Na1 Se8 Ti5 (C2/m) by r2SCAN meta-GGA -> Curie Weiss temperature 395 K
C24H24MnN6O4 (P-1) by r²SCAN+rVV10 -> Curie Weiss temperature -24 K
La2 O8 Rh1 Ru1 (P-1) by r2SCAN meta-GGA -> Curie Weiss temperature -133 K
Ba1 Cr1 K1 O4 (Pnma) by r²SCAN+U -> Curie Weiss temperature 2.8 K
Co2 Hf1 Y2 (Immm) by r2SCAN meta-GGA -> Curie Weiss temperature 136 K
O4 Ta1 Ti1 (I4_1md) by r²SCAN+U -> Curie Weiss temperature 10 K
Ti5P3 (P63/mcm) by r2SCAN meta-GGA -> Curie Weiss temperature 70 K
La2ScSi2 (Immm) by r2SCAN meta-GGA (remark: With all its spins parallel, the crystal lies 67 meV per spin above this order in r2SCAN, which is far more than in the model. So its spins don't follow the model, and none of these values can be relied on) -> Curie Weiss temperature -54 K
Ca1 Hf1 Ir1 O6 (P-31c) by r2SCAN meta-GGA -> Curie Weiss temperature -196 K
Cl5 Co1 Pb1 Tl1 (C2/c) by r²SCAN+U+rVV10 -> Curie Weiss temperature -2.6 K
Fe1 O6 Ti1 W1 (P4_2nm) by r²SCAN+U -> Curie Weiss temperature -5.0 K
Ag1 O6 Ru1 Te1 (P-31c) by r2SCAN meta-GGA -> Curie Weiss temperature -268 K
Cl4 I2 Tc1 Tl2 (C2/m) by r²SCAN+rVV10 -> Curie Weiss temperature -69 K
F6 Ge2 Mn1 (C2/c) by r²SCAN+U -> Curie Weiss temperature 5.6 K
Ag1 C4 O12 Zn3 (C2) by r2SCAN meta-GGA -> Curie Weiss temperature -3.8 K
Al3 Fe1 Rh2 Ti3 (P-62m) by r2SCAN meta-GGA -> Curie Weiss temperature 160 K
Ir1 Ni2 Pd1 (Pmmm) by r2SCAN meta-GGA (remark: With all its spins parallel, the crystal lies 5.5 meV per spin above this order in r2SCAN, which is far less than in the model. So its spins don't follow the model, and none of these values can be relied on) -> Curie Weiss temperature 151 K, magnon bandwidth 171 meV
Li1 Mn1 Sb1 (P4/nmm) by r2SCAN meta-GGA -> Curie Weiss temperature -1530 K
Eu1 Mn2 P2 (P-3m1) by r²SCAN+U -> Curie Weiss temperature -724 K
Br4 Fr2 Mn1 (P2_1/m) by r²SCAN+U+rVV10 -> Curie Weiss temperature -2.3 K
RbKTcBr6 (P-31c) by r²SCAN+rVV10 -> Curie Weiss temperature -8.1 K
C1 Cr1 K2 O7 P1 (P2_1/m) by r²SCAN+U -> Curie Weiss temperature -7.2 K
Mg1 Mn1 S2 (R3m) by r2SCAN meta-GGA -> Curie Weiss temperature -527 K
BaMoF5 (P212121) by r²SCAN+U -> Curie Weiss temperature -0.66 K